According to r2SCAN, La2MnAgAs2O2 in P-4m2 has a 2p-projected local density of states at the Fermi level per eV per oxygen atom of 0.034.

At the r2SCAN level, MnPtZn in P-62m shows a 3d-projected local density of states at the Fermi level per eV per manganese atom of 0.41, a 5d-projected local density of states at the Fermi level per eV per platinum atom of 0.16 and a 3d-projected local density of states at the Fermi level per eV per zinc atom of 0.010.

According to r2SCAN+rVV10, HgAs2Cl6 in C2/c has a 5d-projected local density of states at the Fermi level per eV per mercury atom of 0.006, a 4s-projected local density of states at the Fermi level per eV per arsenic atom of 0.033, a 4p-projected local density of states at the Fermi level per eV per arsenic atom of 0.46 and a 3p-projected local density of states at the Fermi level per eV per chlorine atom of 0.083.

According to r2SCAN+rVV10, TiNiBi in Pmma has a 3d-projected local density of states at the Fermi level per eV per titanium atom of 0.79, a 3d-projected local density of states at the Fermi level per eV per nickel atom of 0.32, a 6s-projected local density of states at the Fermi level per eV per bismuth atom of 0.033 and a 6p-projected local density of states at the Fermi level per eV per bismuth atom of 0.40.

According to r2SCAN, La2Ni3GaSn4 in P-4m2 has a 5p-projected local density of states at the Fermi level per eV per tin atom of 0.26.

At the r2SCAN+rVV10 level, Co2GeTa4Se12 in C2/m shows a 3d-projected local density of states at the Fermi level per eV per cobalt atom of 0.12, a 4s-projected local density of states at the Fermi level per eV per germanium atom of 0.21, a 4p-projected local density of states at the Fermi level per eV per germanium atom of 0.094, a 5d-projected local density of states at the Fermi level per eV per tantalum atom of 0.22 and a 4p-projected local density of states at the Fermi level per eV per selenium atom of 0.075.

According to r2SCAN, Y7Mg in Fm-3m has a 4d-projected local density of states at the Fermi level per eV per yttrium atom of 1.28.

According to r2SCAN, YMgNi17 in R3m has a 4d-projected local density of states at the Fermi level per eV per yttrium atom of 0.21 and a 3d-projected local density of states at the Fermi level per eV per nickel atom of 0.98.

At the r2SCAN level, La2YAg2Al7 in R-3m shows a 5d-projected local density of states at the Fermi level per eV per lanthanum atom of 0.64, a 4f-projected local density of states at the Fermi level per eV per lanthanum atom of 0.055, a 4d-projected local density of states at the Fermi level per eV per yttrium atom of 0.59, a 4d-projected local density of states at the Fermi level per eV per silver atom of 0.034 and a 3p-projected local density of states at the Fermi level per eV per aluminum atom of 0.21.

At the r2SCAN+rVV10 level, V2MoSe6 in C2/m shows a 3d-projected local density of states at the Fermi level per eV per vanadium atom of 0.36, a 4d-projected local density of states at the Fermi level per eV per molybdenum atom of 0.25 and a 4p-projected local density of states at the Fermi level per eV per selenium atom of 0.10.

At the r2SCAN level, SmIr2P2 in P4/nmm shows a 5d-projected local density of states at the Fermi level per eV per samarium atom of 0.39, a 5d-projected local density of states at the Fermi level per eV per iridium atom of 0.27 and a 3p-projected local density of states at the Fermi level per eV per phosphorus atom of 0.19.

At the r2SCAN level, Y2Rh2Sn3 in C2/m shows a 4d-projected local density of states at the Fermi level per eV per yttrium atom of 0.82, a 4d-projected local density of states at the Fermi level per eV per rhodium atom of 0.45, a 5s-projected local density of states at the Fermi level per eV per tin atom of 0.032 and a 5p-projected local density of states at the Fermi level per eV per tin atom of 0.33.

According to r2SCAN, Ti6SnBi in Pm-3 has a 3d-projected local density of states at the Fermi level per eV per titanium atom of 1.13, a 5s-projected local density of states at the Fermi level per eV per tin atom of 0.013, a 5p-projected local density of states at the Fermi level per eV per tin atom of 0.17, a 6s-projected local density of states at the Fermi level per eV per bismuth atom of 0.019 and a 6p-projected local density of states at the Fermi level per eV per bismuth atom of 0.13.

At the r2SCAN level, BaLaMg2 in Pmm2 shows a 5d-projected local density of states at the Fermi level per eV per barium atom of 0.97, a 5d-projected local density of states at the Fermi level per eV per lanthanum atom of 1.39 and a 4f-projected local density of states at the Fermi level per eV per lanthanum atom of 0.12.

According to r2SCAN, Ca2Ni2Ga in Immm has a 3d-projected local density of states at the Fermi level per eV per calcium atom of 0.23, a 3d-projected local density of states at the Fermi level per eV per nickel atom of 0.39, a 4s-projected local density of states at the Fermi level per eV per gallium atom of 0.037 and a 4p-projected local density of states at the Fermi level per eV per gallium atom of 0.63.

According to r2SCAN, Sr2Zn4Sn3Ge in P-4m2 has a 4d-projected local density of states at the Fermi level per eV per strontium atom of 0.18, a 3d-projected local density of states at the Fermi level per eV per zinc atom of 0.011, a 5s-projected local density of states at the Fermi level per eV per tin atom of 0.033, a 5p-projected local density of states at the Fermi level per eV per tin atom of 0.39, a 4s-projected local density of states at the Fermi level per eV per germanium atom of 0.077 and a 4p-projected local density of states at the Fermi level per eV per germanium atom of 0.47.